{"formula": "Ti2AlC MAX phase", "sg": "P63/mmc", "xc": "DFT (LDA)", "volume of the unit cell (8 atoms) [Å³]": 107.0, "volume per atom [Å³]": 13.37}
{"formula": "LiNbIrAl", "sg": "P4/nmm", "xc": "DFT-r2SCAN", "volume of the unit cell [Å³]": 120.0, "number of formula units Z": 2}
{"formula": "altaite (lead(II) telluride)", "xc": "HSE06+D3", "volume of the unit cell (8 atoms) [Å³]": 260.9, "volume per atom [Å³]": 32.61}
{"formula": "Ti8PdAu3", "sg": "P4/mmm", "xc": "DFT-r2SCAN", "volume of the unit cell [Å³]": 200.9, "number of formula units Z": 1}
{"formula": "SrTiO3", "sg": "P63/mmc", "xc": "PET-OMat-S (machine-learned potential)", "volume of the unit cell (Z = 6) [Å³]": 380.2}
{"formula": "In2PBi", "sg": "I-42d", "xc": "MACE-MPA-0 (machine-learned potential)", "volume of the unit cell [Å³]": 517.7, "number of formula units Z": 4}
{"formula": "FeNiB2", "sg": "I-4m2", "xc": "MACE-MPA-0 (machine-learned potential)", "volume of the unit cell (Z = 4) [Å³]": 124.4}
{"formula": "In7P5Sb2", "sg": "R3m", "xc": "PET-MAD-S 1.6 (machine-learned potential)", "volume of the unit cell (hexagonal axes, 42 atoms) [Å³]": 1181}
{"formula": "La2ZnGa", "sg": "Pmm2", "xc": "PET-MAD-S 1.6 (machine-learned potential)", "volume of the unit cell (4 atoms) [Å³]": 100.8, "volume per atom [Å³]": 25.21}
{"formula": "ScHf2N3", "sg": "P-3m1", "xc": "DFT-PBEsol", "volume of the unit cell [Å³]": 67.82, "number of atoms in the cell": 6}
{"formula": "ThUSi", "sg": "P21/m", "xc": "DFT-r2SCAN", "volume of the unit cell (Z = 2) [Å³]": 147.5}
{"formula": "NbNiPd", "sg": "I4mm", "xc": "DFT-HSE06", "volume of the unit cell (6 atoms) [Å³]": 86.22}